Computed values

- GeSb4Se4 (space group P-3m1): r2SCAN+D4 net magnetisation 0.00 μB per formula unit
- NbHgZn$_6$ intermetallic (space group Fm$\bar{3}$m, No. 225): r2SCAN+rVV10 net moment 0.00 μB/formula unit
- RbPrO$_2$ (rubidium praseodymium oxide) (space group R$\bar{3}$m, No. 166): DFT (r2SCAN) (remark: 4f moments left out) total magnetic moment per formula unit 0.00 μB
- Rb$_2$ZrI$_6$ (rubidium zirconium iodide) (space group P$\bar{3}$m1, No. 164): r2SCAN+rVV10 net moment 0.00 μB/formula unit
- BiThTe (bismuth thorium telluride) (space group I4/mmm, No. 139): r2SCAN+rVV10 net magnetic moment 0.00 μB/formula unit
- AcRhTe (space group P213): r2SCAN+rVV10 net magnetic moment 0.00 μB per formula unit
- MnCo$_6$Pt intermetallic (space group Pmm2, No. 25): DFT-PBEsol (remark: doubtful; another spin order may be lower) total magnetic moment per formula unit 7.00 μB
- TiNb$_2$Pb intermetallic (space group P4$_2$/mmc, No. 131): hybrid DFT (HSE06) (remark: another spin order may be lower) total spin moment per formula unit 1.39 μB